Computed values

We ran r2SCAN meta-GGA on Sc2Ru2Al (Immm) and found that its Ru quadrupolar coupling magnitude is 126 MHz, its highest nuclear quadrupole resonance frequency of ruthenium is 36.6 MHz, its Vzz(Al) is 4.75 ×10²¹ V/m², its η of the EFG at Al is 0.58, its Al quadrupolar coupling magnitude is 16.8 MHz and its highest nuclear quadrupole resonance frequency of aluminum is 4.78 MHz. We ran r2SCAN+rVV10 on Au2 Bi2 Sb1 (R-3m, #166) and found that its Sb quadrupolar coupling magnitude is 41.2 MHz and its highest nuclear quadrupole resonance frequency of antimony is 12.4 MHz. When La1 Mg2 P2 (P-3m1, #164) is calculated with r2SCAN meta-GGA, the Mg quadrupolar coupling magnitude is 0.221 MHz, the highest nuclear quadrupole resonance frequency of magnesium is 0.066 MHz, the Vzz(P) is -0.17 ×10²¹ V/m² and the η of the EFG at P is 0.00. When Ca1 Cl4 In1 Rb1 (I4mm, #107) is calculated with r2SCAN+rVV10, the Ca quadrupolar coupling magnitude is 0.579 MHz, the highest nuclear quadrupole resonance frequency of calcium is 0.124 MHz, the Vzz(In) is -8.68 ×10²¹ V/m², the η of the EFG at In is 0.00, the In quadrupolar coupling magnitude is 162 MHz and the highest nuclear quadrupole resonance frequency of indium is 27.0 MHz. We ran r2SCAN+U+rVV10 on I5 Ni1 Rb2 (I4mm, #107) and found that its Ni quadrupolar coupling magnitude is 29.4 MHz and its highest nuclear quadrupole resonance frequency of nickel is 14.7 MHz. When C5H4Br2CuN (P21/c, #14) is calculated with r2SCAN+rVV10, the Cu quadrupolar coupling magnitude is 29.5 MHz and the highest nuclear quadrupole resonance frequency of copper is 15.2 MHz. We ran r2SCAN meta-GGA on Cu9SbAs2S12 (I-42m) and found that its As quadrupolar coupling magnitude is 4.36 MHz and its highest nuclear quadrupole resonance frequency of arsenic is 2.30 MHz. We ran r2SCAN meta-GGA on HfMnAu4 (C2/m) and found that its Mn quadrupolar coupling magnitude is 5.94 MHz and its highest nuclear quadrupole resonance frequency of manganese is 1.61 MHz. When C11H15ClN2O3S (P-1, #2) is calculated with r2SCAN+rVV10, the Cl quadrupolar coupling magnitude is 66.4 MHz and the highest nuclear quadrupole resonance frequency of chlorine is 33.2 MHz. When Ba2 In3 Pd2 (C2/m, #12) is calculated with r2SCAN meta-GGA, the Pd quadrupolar coupling magnitude is 126 MHz and the highest nuclear quadrupole resonance frequency of palladium is 37.0 MHz. When SrCaPt10 (Pmmm) is calculated with r2SCAN meta-GGA, the Ca quadrupolar coupling magnitude is 3.23 MHz and the highest nuclear quadrupole resonance frequency of calcium is 0.691 MHz. We ran r2SCAN+rVV10 on KLiReBr6 (P-31c) and found that its Li quadrupolar coupling magnitude is 0.012 MHz, its highest nuclear quadrupole resonance frequency of lithium is 0.006 MHz, its Vzz(Re) is -0.30 ×10²¹ V/m², its η of the EFG at Re is 0.06, its Re quadrupolar coupling magnitude is 13.9 MHz and its highest nuclear quadrupole resonance frequency of rhenium is 4.17 MHz.